Calculated properties

With DFT-r2SCAN, we obtain for TlCaAsO₄·6H₂O in Pmn2₁, #31 a high-frequency dielectric constant ε_∞ (r2SCAN) of 2.57.
With DFT-r2SCAN, we obtain for LaP₃O₉ in C222₁, #20 a high-frequency dielectric constant ε_∞ (r2SCAN) of 2.67.
With DFT-r2SCAN, we obtain for ZnInAsSe in R3m a high-frequency dielectric constant ε_∞ (r2SCAN) of 9.00.
Calculations on TlIBr2 in R-3m with DFT-r2SCAN yield a high-frequency dielectric constant ε_∞ (r2SCAN) of 4.23.
Calculations on Na₃BiSe₃ in Pnma, #62 with DFT-r2SCAN yield a high-frequency dielectric constant ε_∞ (r2SCAN) of 5.48.